Simulation summary

At the AMSET in r2SCAN with spin-orbit coupling level, TlSmSe2 [R-3m] (temperature: 300, carriers: holes, doping: 19) shows a thermoelectric power from AMSET for 10¹⁹ holes/cm³ at 300 K of 150 μV K⁻¹.